berndtite (stannic sulfide) [P-3m1, trigonal], P_S center, optimal growth conditions for forming the defect by r²SCAN+rVV10 with HSE06 band edges (remark: further charges may be stable) -> defect formation energy at mid-gap 1.79 eV
Ti2VO4 (titanium vanadium oxide) [Imma, orthorhombic] by r²SCAN -> magnetic moment per atom 0.14 μB/atom
chalcopyrite AlAs2In, V_As center by r²SCAN+rVV10 with HSE06 band edges (remark: further charges may be stable) -> E_ZPL (hole capture, initial charge -1) 1.15 eV, relaxation energy for hole capture in charge state -1 0.49 eV, mean phonon energy of the q → q + 1 hole-capture transition with q = -1 16 meV, classical barrier for nonradiative hole capture in charge state -1 0.22 eV, PL band maximum ħω_max for radiative capture of a VBM hole in charge state -1 0.65 eV, luminescence band width at 300 K for capture of a hole by the defect with charge -1 0.38 eV
CaCuN [P42/mmc] by r²SCAN -> ⟨V_Bader⟩(Ca) 12.8 Å3, ⟨V_Bader⟩(Cu) 17.6 Å3, ⟨V_Bader⟩(N) 15.0 Å3
GeRhSc2Si [C2/m, monoclinic] by r²SCAN -> C46 -2.6 GPa
a-As48Sb14Se38 by r²SCAN+rVV10 (remark: a learned potential made the glass; this method failed its lab check; its conductivities tend to be low) -> κAF at 100 K 0.132 W m⁻¹ K⁻¹, κAF at 150 K 0.140 W m⁻¹ K⁻¹, κAF at 200 K 0.143 W m⁻¹ K⁻¹, κAF at 250 K 0.144 W m⁻¹ K⁻¹, κAF at 400 K 0.146 W m⁻¹ K⁻¹, κAF at 500 K 0.147 W m⁻¹ K⁻¹
Ge3CO8 [C2] by SevenNet-0 (machine-learned potential) -> Hill-averaged shear modulus GH 17.03 GPa, E_Hill 44.89 GPa, isotropic Poisson ratio (VRH) 0.318, longitudinal acoustic velocity (polycrystalline average) 4.517 km/s, isotropic aggregate VS 2.332 km/s, Debye temperature from elastic wave velocities 309.7 K
Rb4Ce3PuSe8 (rubidium cerium plutonium selenide) [R-3m, rhombohedral] by r²SCAN+rVV10 -> atomic volume 32.6 Å³/atom
AgInSeTe [P21, monoclinic] by MACE-MPA-0 (machine-learned potential) -> formation energy -0.34 eV per atom
zinc-blende beryllium selenide, biaxially strained by -1.2% in the (111) plane by r²SCAN -> lowest optical phonon frequency at Γ (imaginary shown as negative) 498.5 1/cm
intermetallic CaIrIn2 [Pnma, orthorhombic] by r²SCAN -> electron occupation of the 5d subshell per iridium atom 8.3, DOS-weighted average of E − EF over occupied Ir 5d states -2.22 eV, electron occupation of the 5s subshell per indium atom 1.2, DOS-weighted average of E − EF over occupied In 5s states -5.84 eV, electron occupation of the 5p subshell per indium atom 2.3, DOS-weighted average of E − EF over occupied In 5p states -2.94 eV
Nb2GaAl3 [R-3m] by GGA-PBEsol -> atomic volume 15.4 Å³/atom